DFT results

Within PET-OMat-S+D3(BJ) (machine-learned potential), Hf3Zr2SSe9 [Cm] is found to have a volume of the unit cell of 722.3 Å³, a number of formula units Z of 2 and a volume per atom of 24.08 Å³.
the Ni-Au-In compound Ni4Au3In3 [P2/m] was studied in r2SCAN, where its unit cell volume (Z = 1) equals 166.4 Å³.
the gallium aluminum oxide GaAlO3 [Pm-3m] was studied in WC, where its conventional cell volume equals 48.38 Å³ and its number of formula units Z equals 1.
the Th-Pd-Au compound Th2PdAu3 [P-6m2] was studied in MACE-MPA-0 (machine-learned potential), where its unit-cell volume (6 atoms) equals 136.1 Å³ and its volume per atom equals 22.68 Å³.
epsilon-V4Ag2O11 was studied in PBE+U, where its unit cell volume (34 atoms) equals 429.1 Å³ and its volume per atom equals 12.62 Å³.
the copper tungsten oxide CuWO4 [P-1] was studied in PBE, where its unit cell volume (Z = 2) equals 143.9 Å³.
α-Fe2SiO4 was studied in PBEsol, where its unit cell volume (28 atoms) equals 289.2 Å³.
Within PBE, zincblende InP is found to have a volume of the unit cell of 210.7 Å³, a number of atoms in the cell of 8 and a volume per atom of 26.33 Å³.
the palladium tin germanide Pd2SnGe [Pmn2_1] was studied in LDA, where its unit-cell volume equals 136.0 Å³ and its number of atoms in the cell equals 8.
Within MACE-MPA-0 (machine-learned potential), ZrSi3C4 [Amm2] is found to have a conventional cell volume (16 atoms) of 190.7 Å³ and a volume per atom of 11.92 Å³.
Within r2SCAN, the tantalum vanadium oxide TaVO3 [R3c] is found to have a unit-cell volume (hexagonal axes, 30 atoms) of 330.9 Å³ and a volume per atom of 11.03 Å³.
the potassium lead zirconium sulfide K2PbZrS4 [P2/m] was studied in r2SCAN+rVV10, where its unit cell volume (8 atoms) equals 203.8 Å³ and its volume per atom equals 25.47 Å³.
Within PET-OMAD-S (machine-learned potential), WHfSiC [Pmmm] is found to have a volume of the conventional unit cell (Z = 1) of 56.24 Å³.
Within PBE, the uranium iridium tin germanide U2Ir2SnGe3 [Immm] is found to have a volume of the unit cell (32 atoms) of 643.5 Å³ and a volume per atom of 20.11 Å³.
Within r2SCAN, the tungsten molybdenum nitride WMo3N6 [P6_322] is found to have a cell volume of 214.2 Å³ and a number of atoms in the cell of 20.
the Sc-Mg-Bi compound Sc6Mg5Bi [Cmmm] was studied in r2SCAN, where its conventional cell volume (Z = 2) equals 556.8 Å³ and its volume per atom equals 23.20 Å³.
the Mg-Zr compound Mg3Zr2 [R-3m] was studied in HSE06, where its unit-cell volume (hexagonal axes, Z = 3) equals 352.4 Å³ and its volume per atom equals 23.49 Å³.
the strontium technetium phosphide SrTcP [P4/nmm] was studied in r2SCAN+rVV10, where its cell volume V (6 atoms) equals 145.6 Å³ and its volume per atom equals 24.27 Å³.
Within PBEsol, TlSe-type GaInSe2 is found to have a volume of the unit cell of 397.1 Å³ and a number of atoms in the cell of 16.
Within r2SCAN, the V-Mo-Cr compound VMo5Cr4 [P4/mmm] is found to have a unit cell volume (10 atoms) of 137.7 Å³ and a volume per atom of 13.77 Å³.
Pt2CuIn [I4/mmm] was studied in PBEsol, where its conventional cell volume (Z = 2) equals 121.3 Å³.
Within HSE06, CoNiHg2 [P4/mmm] is found to have a volume of the conventional unit cell of 64.12 Å³ and a number of formula units Z of 1.
SnZr4C2Se [P-6m2] was studied in PBEsol, where its unit-cell volume equals 134.4 Å³, its number of atoms in the cell equals 8 and its volume per atom equals 16.80 Å³.
IrAu3 [I4/mmm] was studied in r2SCAN+rVV10, where its cell volume equals 131.0 Å³, its number of formula units Z equals 2 and its volume per atom equals 16.37 Å³.